{"formula": "21R-silicon carbide", "xc": "PET-MAD-S 1.6 (machine-learned potential)", "unit cell volume (hexagonal axes, Z = 21) [Å³]": 434.7}
{"formula": "triclinic Ag2Au3", "sg": "P-1, No. 2", "xc": "DFT (r2SCAN)", "unit cell volume (Z = 2) [Å³]": 174.2, "volume per atom [Å³]": 17.42}
{"formula": "orthorhombic F5OTi2", "sg": "Imm2, No. 44", "xc": "r²SCAN+U", "unit cell volume [Å³]": 225.1, "number of formula units Z": 2}
{"formula": "trigonal zirconium diselenide (ZrSe2)", "sg": "P-3m1, No. 164", "xc": "DFT (LDA)", "unit cell volume [Å³]": 70.70, "number of formula units Z": 1}
{"formula": "orthorhombic Ag2Si", "sg": "Immm, No. 71", "xc": "DFT (PBEsol)", "unit cell volume (Z = 2) [Å³]": 96.06}
{"formula": "BaPbAlNbO6", "sg": "F-43m", "xc": "DFT (r2SCAN)", "unit cell volume (40 atoms) [Å³]": 495.2}
{"formula": "cubic FeGeRuZr", "sg": "F-43m, No. 216", "xc": "DFT (PBEsol)", "unit cell volume [Å³]": 226.1, "number of atoms in the cell": 16}
{"formula": "BaSrZnSb2", "sg": "Cmc21", "xc": "DFT (r2SCAN)", "unit cell volume [Å³]": 682.0, "number of formula units Z": 4, "volume per atom [Å³]": 34.10}
{"formula": "cubic GaIrRhTi", "sg": "F-43m, No. 216", "xc": "DFT (r2SCAN)", "unit cell volume [Å³]": 227.7, "number of formula units Z": 4}
{"formula": "cubic KO6Si2Sr", "sg": "Fm-3m, No. 225", "xc": "DFT (r2SCAN)", "unit cell volume (Z = 4) [Å³]": 388.8}
{"formula": "rhombohedral AgCd2O6Pu", "sg": "R3, No. 146", "xc": "r²SCAN+U", "unit cell volume (hexagonal axes) [Å³]": 419.7, "number of atoms in the cell": 30}
{"formula": "orthorhombic Al2Ni4ScTi", "sg": "Amm2, No. 38", "xc": "SevenNet-0 (machine-learned potential)", "unit cell volume (Z = 2) [Å³]": 224.2}
{"formula": "spinel cadmium ferrite", "xc": "B3LYP", "unit cell volume (Z = 8) [Å³]": 679.3}
{"formula": "CoAg3Ti3Al", "sg": "C222", "xc": "DFT (PBEsol)", "unit cell volume (Z = 2) [Å³]": 246.2, "volume per atom [Å³]": 15.39}
{"formula": "tetragonal AlIr2Mg2", "sg": "I4/mmm, No. 139", "xc": "DFT (r2SCAN)", "unit cell volume (Z = 2) [Å³]": 153.1}
{"formula": "trigonal Co7GeSi", "sg": "P3m1, No. 156", "xc": "DFT (PBE)", "unit cell volume (9 atoms) [Å³]": 100.3}